DFT results

Ca4SnSb (P4/mmm) by r²SCAN → electrons per atom (filled shells, Sn 5s) 1.7, band centre from the Fermi level (filled shells, Sn 5s) -7.53 eV, electrons per atom (filled shells, Sn 5p) 4.6, band centre from the Fermi level (filled shells, Sn 5p) -1.93 eV, electrons per atom (filled shells, Sb 5s) 1.8, band centre from the Fermi level (filled shells, Sb 5s) -9.94 eV
orthorhombic MgHgTe2 (Pmn21) by r²SCAN + spin-orbit coupling (remark: The undoped crystal's own electrons and holes change the coefficient by 10 μV/K or more up to 10¹⁸ per cm³ at 900 K, and the second set's often at heavier doping and lower temperature too. Those values hang on the gap, and on giving electrons and holes the same relaxation time. r2SCAN usually makes a gap too narrow. HSE06 gives these bands a gap of 1.14 eV) → undoped carriers of each sign (600 K) 4e+15 per cm³, undoped carriers of each sign (900 K) 1.3e+17 per cm³
tetragonal CaZrP (P4/nmm) by r²SCAN → width of hyperbolic range 0.31 eV, mean interband ε2 from 800 to 2500 nm 10
orthorhombic TbRhSb (Pnma) by r²SCAN → interband ε2 (0.5 eV) 28, interband ε2 (0.75 eV) 15, interband ε2 (1 eV) 12, interband ε2 (1.25 eV) 17, interband ε2 (1.5 eV) 14, interband ε2 (2 eV) 12